Simulation summary

| Crystal | Space group | Theory | Remark | Result |
|---|---|---|---|---|
| rhombohedral YScO3 | R3c | r2SCAN meta-GGA | - | unit-cell volume (hexagonal axes) 384.9 Å³; number of formula units Z 6 |
| cubic Mg3Co3In4 | Im-3m | r2SCAN meta-GGA | - | unit-cell volume 772.8 Å³; number of formula units Z 4 |
| orthorhombic CoPSe | Pbca | HSEsol | - | volume of the conventional unit cell 339.0 Å³; number of formula units Z 8 |
| rhombohedral TlScO2 | R-3m | r2SCAN+rVV10 | - | cell volume (hexagonal axes) 172.8 Å³; number of formula units Z 3; volume per atom 14.40 Å³ |
| hexagonal Hf2V3Fe | P6_3/mmc | r2SCAN meta-GGA | - | cell volume V (Z = 2) 188.9 Å³ |
| Fe4SiGe3 | Im-3m | r2SCAN meta-GGA | - | conventional cell volume (16 atoms) 180.8 Å³ |
| rhombohedral Ga2Al3 | R-3m | BLYP | - | unit cell volume (hexagonal axes) 291.7 Å³; number of formula units Z 3; volume per atom 19.45 Å³ |
| Bi2GeTeO8 | I-4 | r2SCAN meta-GGA | - | unit cell volume (24 atoms) 314.6 Å³; volume per atom 13.11 Å³ |
| trigonal Na2TeI6 | P-31m | HSE06+D3 | - | unit cell volume (Z = 1) 371.5 Å³ |
| Mg3TiRh4 | P4/mmm | r2SCAN-L | - | unit-cell volume (Z = 1) 118.1 Å³ |
| tetragonal Cs4CrS4 | I-42m | HSE06 hybrid DFT | - | unit cell volume (Z = 2) 675.7 Å³; volume per atom 37.54 Å³ |
| hexagonal LaMgCu | P-62m | DFT (PBE) | - | conventional cell volume 216.4 Å³; number of formula units Z 3; volume per atom 24.04 Å³ |
| diamond cubic Si | Fd-3m | r2SCAN+rVV10 | - | cell volume V 160.6 Å³; number of atoms in the cell 8; volume per atom 20.07 Å³ |
| orthorhombic TiSe | Pnma | r2SCAN meta-GGA | - | unit cell volume 140.2 Å³; number of atoms in the cell 8; volume per atom 17.52 Å³ |
| Zr2Al | I41/amd | r2SCAN meta-GGA | - | unit cell volume 490.3 Å³; number of formula units Z 8 |
| YTeF | P63/mmc | SevenNet-0 (machine-learned potential) | - | unit cell volume (Z = 4) 298.3 Å³ |
| monoclinic K2CdBr4 | C2/m | r2SCAN meta-GGA | - | unit cell volume 446.8 Å³; number of formula units Z 2; volume per atom 31.91 Å³ |
| tetragonal LaNbO4 | P-4m2 | MACE-MPA-0 (machine-learned potential) | - | unit cell volume (6 atoms) 76.53 Å³ |
| hexagonal BaFe2O4 | P6_322 | r2SCAN+U | - | volume of the conventional unit cell (14 atoms) 228.2 Å³ |
| orthorhombic PbCd2SSe2 | Imm2 | DFT (PBEsol) | - | unit cell volume (Z = 2) 362.0 Å³ |
| TaRuCoPt | P2/m | r2SCAN+rVV10 | - | volume of the conventional unit cell 55.19 Å³; number of atoms in the cell 4 |
| tetragonal InSn | I-4m2 | PET-OMAD-S (machine-learned potential) | - | conventional cell volume (Z = 2) 105.4 Å³; volume per atom 26.34 Å³ |
| GdTi6Sn4 | R-3m | r2SCAN meta-GGA | - | unit cell volume (hexagonal axes, Z = 3) 671.2 Å³ |
| rhombohedral LaYI3Br3 | R3 | HSE06 hybrid DFT | - | conventional cell volume (hexagonal axes, Z = 3) 1160 Å³ |
| orthorhombic Y4Se3O4 | Amm2 | OFR2 | - | conventional cell volume (Z = 2) 386.8 Å³; volume per atom 17.58 Å³ |
| trigonal Ga2AlAs2Sb | P3m1 | WC | - | volume of the conventional unit cell 149.2 Å³; number of formula units Z 1 |
| NaBiTi2O6 | R3 | r2SCAN meta-GGA | - | cell volume V (hexagonal axes, 30 atoms) 352.6 Å³ |
| Cd5STe4 | R3m | r2SCAN+rVV10 | - | volume of the unit cell (hexagonal axes) 976.9 Å³; number of atoms in the cell 30 |
| tetragonal AlTiO3F | P4_2/m | r2SCAN meta-GGA | - | conventional cell volume (Z = 4) 236.4 Å³; volume per atom 9.850 Å³ |
| tetragonal Mn3Pt5 | P4/mmm | PET-OMat-S (machine-learned potential) | not the ground state | unit cell volume (Z = 1) 120.3 Å³ |
| tetragonal Ti3Os2Cu3 | P4/mmm | DFT (PBE) | - | unit cell volume (8 atoms) 112.6 Å³ |
| rhombohedral CdSnS3 | R-3 | MACE-MPA-0 (machine-learned potential) | - | unit-cell volume (hexagonal axes) 680.5 Å³; number of atoms in the cell 30 |